First-principles data

- CeNiGa (P-62m, No. 189): r2SCAN, harmonic, at constant volume harmonic heat capacity at 298 K by r2SCAN 72.0 J/(mol K)
- Zr6Co2N (C2/m, No. 12): r2SCAN, harmonic, at constant volume harmonic heat capacity at 298 K by r2SCAN 206.1 J/(mol K)
- Sc8C3N (R-3m): r2SCAN, harmonic, at constant volume harmonic heat capacity at 298 K by r2SCAN 246 J/(mol K)
- W3Si4 (I4/mmm, No. 139): r2SCAN, harmonic, at constant volume harmonic heat capacity at 298 K by r2SCAN 150.5 J/(mol K)